Simulation summary

Q: What does r2SCAN give for SrCu2GeSe4 (I-42m, no. 121)?
A: The cell volume is 377.6 Å³ and the number of formula units Z is 2.

Task: estimate the MACE-MPA-0 (machine-learned potential) result for HfTaSi (Ima2).
Answer: cell volume (Z = 4) 208.4 Å³ and volume per atom 17.36 Å³

Q: What does r2SCAN give for BaSr2Pt9 intermetallic (R-3m, no. 166)?
A: The cell volume (hexagonal axes, 36 atoms) is 705.6 Å³.

Q: What does PBEsol give for the barium platinum tin germanide BaPtSnGe2 (I4mm, no. 107)?
A: The cell volume is 228.9 Å³ and the number of formula units Z is 2.